Calculated properties

| crystal | functional | remark | n-type Schottky barrier height [eV] | p-type Schottky barrier height [eV] |
|---|---|---|---|---|
| Ni2Si on Si(110), with segregated Mg | r2SCAN with HSE06 band edges | this method failed its lab check | 0.44 | 0.68 |
| TiIr deposited on c-BN(110) | r2SCAN with HSE06 band edges | this method failed its lab check | 3.13 | 2.65 |